We ran r²SCAN-L on AuGeSb (space group #216) ([110] axis strained uniaxially by +1%) and found that its optical reflectivity at a wavelength of 589 nm is 68.96 %, its n(589 nm) is 2.807, its 589 nm extinction coefficient is 4.656, its n(193 nm) is 0.752 and its 193 nm extinction coefficient is 2.229.